DFT results

At the HSE06 level, Ag4Pb2S2Te3Se [P1] shows a volume of 31 Å³/atom.
According to r2SCAN, TmBi2O4I [P4/mmm] has a strongest infrared line of 256 cm-1, a strongest infrared line's intensity of 4529 km/mol, a total infrared intensity of 7404 km/mol and a highest polar longitudinal frequency of 530 cm-1.
According to r2SCAN, Ca2Rh2In [C2/c] has a mean Bader charge (Ca) of 1.34 e, a mean Bader charge (Rh) of -1.30 e and a mean Bader charge (In) of -0.08 e.
According to r2SCAN, Hf₂ZnIn [P4/mmm] has an interband ε2 (3 eV) of 15 and an interband ε2 (5 eV) of 11.
According to r2SCAN, BaMgO₂ [Cmcm] (at 300 K) has a frequency below which heat is carried (50%) of 67 cm-1 and a frequency below which heat is carried (90%) of 363 cm-1.
According to rev-vdW-DF2, Nb₂WAl [Fm-3m] has a density of states within about 0.2 eV of the Fermi level of 1.096 states/eV per atom and a mean Fermi velocity of 2.783 10⁵ m/s.
At the HSE06 level, Ba₃MgFe₂O₉ [P-3m1] shows a sizes of the largest moments within atomic spheres (Fe) of 2.89 μB.
At the r2SCAN+rVV10 level, La6TeSe2S3 [C2/m] shows an electrons per atom (filled shells, La 5d) of 2.1, an electrons per atom (filled shells, La 4f) of 0.2, a band centre from the Fermi level (filled shells, La 4f) of -2.34 eV, an electrons per atom (filled shells, Te 5s) of 1.5, a band centre from the Fermi level (filled shells, Te 5s) of -12.12 eV and an electrons per atom (filled shells, Te 5p) of 4.3.
At the r2SCAN level, TaFe₅ [F-43m] shows a colour CIELAB (L*) of 82, a colour CIELAB (a*) of -3, a colour CIELAB (b*) of 9 and a colour CIELAB (C*) of 9.
At the r2SCAN level, MgRhIrSn [F-43m] shows a states at the Fermi level per eV per atom of its element (Rh 4d) of 0.76, a states at the Fermi level per eV per atom of its element (Ir 5d) of 0.51, a states at the Fermi level per eV per atom of its element (Sn 5s) of 0.024 and a states at the Fermi level per eV per atom of its element (Sn 5p) of 0.24.
At the r2SCAN level, EuMo₂Ge₂N [P4/mmm] shows a mean Bader basin volume (Eu) of 18.3 Å³, a mean Bader basin volume (Mo) of 14.9 Å³, a mean Bader basin volume (Ge) of 19.9 Å³ and a mean Bader basin volume (N) of 10.8 Å³.
At the r2SCAN with HSE06 band edges level, the a-Al₂O₃–Ni₃Ta interface (remark: a learned potential made the glass; doubtful) shows a hole barrier of 4.091 eV.